Crystal & Space group & experiment & Theory & Cv (T = 50 K) [J/(mol K)] & Cv (T = 100 K) [J/(mol K)] & Cv (T = 200 K) [J/(mol K)] & Cv (T = 298 K) [J/(mol K)] & Cv (T = 600 K) [J/(mol K)] & Cv (T = 1000 K) [J/(mol K)] \\
\hline
MgV2O6 & Amm2 & MgV2O6 (C2/m): heat capacity 39.47 cal/(mol K) (298 K) & r²SCAN & 27.9 & 63.9 & 123.3 & 158.4 & 201.6 & 215.1 \\
X2-Sc$_{2}$SiO$_{5}$ & C2/c, no. 15 & - & r²SCAN & 12.8 & 48.8 & 105.6 & 138.4 & 177.6 & 191.2 \\
TlAgZnF$_{6}$ & P-31c, no. 163 & - & r²SCAN & 63.0 & 118.8 & 178.2 & 200.7 & 217.8 & 222.3 \\
Na$_{6}$CdCl$_{8}$ & Fm-3m, no. 225 & - & r²SCAN & 120 & 260 & 339 & 357 & 370 & 372 \\
Pt$_{2}$Ga$_{3}$ & P-3m1, no. 164 & - & r²SCAN & 51.5 & 92.0 & 114.5 & 120.0 & 123.5 & 124.5 \\
CsF$_{2}$ & I4/mmm, no. 139 & - & r²SCAN & 36.9 & 56.7 & 67.8 & 71.1 & 73.8 & 74.4 \\
SrBiO$_{2}$Cl & Cmcm, no. 63 & - & r²SCAN & 36.5 & 66.5 & 96.0 & 109.0 & 120.0 & 123.0 \\
BaNi$_{2}$P$_{4}$ & Immm, no. 71 & - & r²SCAN & 32.2 & 79.8 & 133.7 & 153.3 & 168.7 & 172.2 \\
LaCrAsO & P4/nmm & - & r²SCAN & 25.6 & 54.8 & 81.2 & 90.0 & 97.2 & 98.8 \\
BaSr2Sb2 & P-3m1 & - & r²SCAN+rVV10 & 73.0 & 106.5 & 119.5 & 122.5 & 124.0 & 124.5 \\
CsW$_{3}$Br$_{3}$Cl$_{4}$ & P-31c, no. 163 & - & r²SCAN+U+rVV10 & 98 & 177 & 240 & 257 & 270 & 273 \\
La₂ScVS₆ & P2₁/c & - & r²SCAN & 56 & 136 & 208 & 229 & 244 & 247 \\
AgBiSe$_{3}$ & Cmcm, no. 63 & - & r²SCAN+rVV10 & 72.0 & 103.5 & 118.5 & 121.5 & 124.0 & 124.5 \\
A-site-ordered perovskite LaCu$_{3}$Ru$_{4}$O$_{12}$ & - & - & r²SCAN & 44 & 152 & 310 & 390 & 466 & 486 \\
CrBr3 & R-3 & heat capacity 96.4 J/(mol K) (298.15 K) & r²SCAN+U+rVV10 & 35.6 & 67.2 & 88.4 & 94.4 & 98.4 & 99.2 \\
CsBi$_{2}$CuS$_{4}$ & Cmc2$_{1}$, no. 36 & - & r²SCAN+rVV10 & 87.2 & 142.4 & 180.0 & 190.4 & 196.8 & 198.4 \\